First-principles data

Within rVV10, trigonal Sn₂S₂SeTe (#156) is found to have a lowest optical-branch frequency at the BZ center (negative for an imaginary mode) of 24.30 cm-1.

Within r2SCAN+rVV10, cubic TlKCs₂Br₆ (#225) is found to have a conduction-band density-of-states effective mass of 0.44 m₀, a 300 K effective density of conduction-band states NC of 7.3e+18 cm⁻³, an energy separation to the next conduction band of 3.38 eV, an effective mass (holes) of 2.4 m₀, a density of states effective mass of holes of 8.4 m₀ and an effective density of states in the valence band at room temperature of 6.1e+20 cm⁻³.

Within DFT-HSE06, trigonal Ti₂SeS (#164) (2 + 2 superlattice) is found to have a density of states N(E) averaged over approximately EF ± 0.4 eV of 0.395 states/eV per atom.

trigonal HgK₂F₆ (#164) was studied in DFT-r2SCAN, where its volume per atom equals 16 A^3/atom.